DFT results

Crystal & Space group & Case & Functional & Distance from H to its farthest first-shell neighbor [Å] & Average transverse strain [%] \\
\hline
monoclinic LaHS$_2$ & P2$_1$/m & -2% uniaxial strain along [100] & HSE & 1.341 & 0.744 \\